We ran G0W0 from r²SCAN on VO (Pmmn) (start: r²SCAN) and found that its band gap by G0W0 from r2SCAN is 2.34 eV, its least direct gap within one spin by G0W0 from r2SCAN is 2.69 eV, its splitting of the conduction edge between the spins by G0W0 from r2SCAN is 0.00 eV and its splitting of the valence edge between the spins by G0W0 from r2SCAN is 0.00 eV.